C8H4Br2O2 (space group C2/c) | HSE06 hybrid DFT | calculated direct band gap 4.69 eV | calculated band gap in the presence of spin-orbit coupling 4.59 eV